MgZr4Zn (space group P4/mmm) | DFT (PBEsol) | unit-cell volume: 125.9 Å³ | number of atoms in the cell: 6
YInAl2O6 (space group R32) | DFT-LDA | unit-cell volume (hexagonal axes): 291.6 Å³ | number of formula units Z: 3
InGe (space group No. 164) | r2SCAN meta-GGA | unit-cell volume: 108.4 Å³ | number of atoms in the cell: 4
AgMn<sub>2</sub>InTe<sub>4</sub> (space group No. 121) | r2SCAN meta-GGA | unit-cell volume: 522.1 Å³ | number of atoms in the cell: 16
Au8S (space group F-43m) | SevenNet-l3i5 (machine-learned potential) | unit-cell volume (36 atoms): 731.9 Å³
Co<sub>3</sub>CuAl<sub>4</sub> (space group No. 123) | r2SCAN meta-GGA | unit-cell volume (Z = 1): 93.04 Å³
In<sub>5</sub>P<sub>2</sub>As<sub>3</sub> (space group No. 160) | RPBE | unit-cell volume (hexagonal axes): 891.1 Å³ | number of formula units Z: 3
MgZrIrAl (space group F-43m) | PBE0 | unit-cell volume: 262.6 Å³ | number of atoms in the cell: 16